First-principles data

Task: estimate the r2SCAN+U result for cubic Ca<sub>2</sub>Fe<sub>2</sub>O<sub>7</sub> (Fd-3m, No. 227).
Answer: net magnetic moment 0.5 μB per atom

Q: What does r2SCAN+rVV10 give for tetragonal AlSnSe<sub>2</sub> (I4/mcm, No. 140)?
A: The states at Fermi level with spin-orbit coupling is 0.32 per eV per atom.

Q: What does r2SCAN+D3(BJ) give for W2VSe4Te2 (P3m1)?
A: The density of states within about 0.2 eV of the Fermi level is 0.076 states/eV per atom, the spin polarisation near the Fermi level is -83.96 % and the largest spin moment on one atom is 1.077 μB.

Q: What does r2SCAN give for orthorhombic SrZn<sub>2</sub>In<sub>5</sub> (Immm, No. 71)?
A: The formation energy is -0.2 eV per atom.

Q: What does r2SCAN give for tetragonal LaVO<sub>4</sub> (lanthanum vanadate) (I4<sub>1</sub>/a, No. 88) (evaluated at temperature T = 600 K)?
A: The lattice thermal conductivity is 2.7 W/(m K), the isotopically pure lattice thermal conductivity is 2.7 W/(m K), the lattice thermal conductivity in 100 nm grains is 2.4 W/(m K), the lattice thermal diffusivity is 0.97 mm²/s, the isochoric heat capacity is 2.82 MJ/(m³ K) and the heat capacity weighted anharmonic linewidth percent of frequency is 3.8.

Task: estimate the r2SCAN+rVV10 result for rhombohedral SrCa<sub>8</sub>Bi<sub>6</sub> (R-3, No. 148).
Answer: formation energy -1.0 eV per atom

Task: estimate the r2SCAN shifted to the HSE06 gap result for orthorhombic Nb<sub>2</sub>Ni<sub>3</sub>S<sub>8</sub> (Pbam, No. 55).
Answer: theoretical onset above band gap 0.23 eV, onset of direct absorption at 10 per μm 1.26 eV, direct absorption at 589 nm 29 per μm and efficiency of an ideal solar cell 0.5 μm thick by direct absorption 22.6 %

Task: estimate the r2SCAN result for Ca2CoIn8 (P4/mmm).
Answer: states at the Fermi level 0.38 per eV per atom

Task: estimate the r2SCAN+U result for orthorhombic Cs<sub>2</sub>CeInCl<sub>6</sub> (Pmmn, No. 59).
Answer: field gradient Vzz (Cs) -3.02 ×10²¹ V/m², field gradient's asymmetry (Cs) 0.75, quadrupole coupling size (Cs) 0.250 MHz, highest NQR line (Cs) 0.050 MHz, field gradient Vzz (In) 1.80 ×10²¹ V/m² and field gradient's asymmetry (In) 0.80

Q: What does HSE06 give for triclinic Ba<sub>6</sub>Y<sub>3</sub>Cu<sub>9</sub>O<sub>20</sub> (P-1, No. 2)?
A: The theoretical band gap is 0.5 eV.

Task: estimate the PBEsol result for La2ScInO6 (C2/m).
Answer: formation energy -3.1 eV per atom

Task: estimate the r2SCAN+rVV10 result for HfO<sub>2</sub> (001) (P4<sub>2</sub>/nmc)/C (100) (Fd-3m), fit 4.
Answer: shortest distance across 1.25 Å and interface dipole -0.460 eV

Q: What does r2SCAN give for La2MgCu2 (P4/mbm)?
A: The resistivity at 300 K is 79 μΩ cm.

Task: estimate the r2SCAN+rVV10 shifted to the HSE06 gap result for Li2BiNpTe4 (P2/m).
Answer: refractive index at 589 nm (at 8° from a) 3.86, refractive index at 589 nm (nearly perpendicular to the ab plane) 4.00 and refractive index at 589 nm (along b) 4.10

Task: estimate the r2SCAN with HSE06 band edges result for the point defect N<sub>i</sub> in zincblende indium nitride (in equilibrium with the host's decomposition products) (remark: further charges may be stable).
Answer: formation energy with Fermi level at valence band top (charge +3) 1.95 eV, formation energy with Fermi level at valence band top (charge +2) 1.75 eV and formation energy with Fermi level at valence band top (charge +1) 2.20 eV

Task: estimate the PBEsol result for CuAu-type InGaAs<sub>2</sub> (+3% axial strain along [001] at fixed cross-section).
Answer: theoretical band gap 0.0 eV
When unstrained Ga0.5In0.5As (alloy, F-43m) is measured, the band gap is 0.81 eV.

Task: estimate the r2SCAN result for Ru-1212 (Ru-1212) (P4/mbm, No. 127).
Answer: log moment slope with log volume 0.10 and hydrostatic bulk modulus 145 GPa
In the lab, Sr2GdCu2RuO8 (tetragonal, P4/mmm) shows a bulk modulus of 147 GPa (powder, Birch-Murnaghan fit to 32 GPa, with pressure derivative 8.5, synchrotron XRD).

Q: What does r2SCAN + SOC give for electrons in TlIO4 (I41/a)?
A: The Seebeck coefficient at 900 K (doping 1e+18 per cm³) is -721 μV/K, the Seebeck coefficient at 900 K (doping 1e+19 per cm³) is -523 μV/K, the Seebeck coefficient at 900 K (doping 1e+20 per cm³) is -326 μV/K and the Seebeck coefficient at 900 K (doping 1e+21 per cm³) is -138 μV/K.

Q: What does PBEsol give for orthorhombic Zr<sub>4</sub>CN (Cmmm, No. 65) ((010) in-plane biaxial strain of +1%) (remark: without LO-TO splitting)?
A: The highest zone-center phonon frequency is 593 cm⁻¹.

Q: What does r2SCAN+SOC give for triclinic BeZnPb<sub>2</sub>P<sub>2</sub>As<sub>2</sub> (P1, No. 1)?
A: The formation energy is -0.1 eV per atom.

Q: What does r2SCAN+rVV10 give for tetragonal InSb<sub>3</sub> (P4/nmm, No. 129)?
A: The nearest neighbours (Sb–Sb) is 2.83 Å and the nearest neighbours (In–Sb) is 2.93 Å.

Q: What does r2SCAN+rVV10 give for monoclinic C<sub>8</sub>H<sub>9</sub>F<sub>8</sub>N<sub>4</sub>NiP (C2/c, No. 15)?
A: The bulk over shear modulus is 2.67, the longitudinal sound speed is 4.73 km/s, the transverse sound speed is 2.36 km/s, the mean sound speed is 2.65 km/s, the Debye temperature is 376 K and the minimum lattice thermal conductivity is 1.2 W/(m K).

Q: What does r2SCAN give for monoclinic NiPtGe<sub>4</sub> (P2/m, No. 10) (m/n superlattice, m = 1, n = 1)?
A: The density of states within about 0.4 eV of the Fermi level is 0.365 states/eV per atom.

Q: What does r2SCAN+U give for orthorhombic Cs<sub>2</sub>RbMnO<sub>4</sub> (Imm2, No. 44)?
A: The energy above hull is 38 meV/atom and the density is 4.29 g/cm³.